orthorhombic Au₃Pd₃Mo₂ (space group #59), superlattice period 2 + 2
functional: GGA-PBEsol
mean distance from Pd to its 12 nearest neighbours: 2.765 Å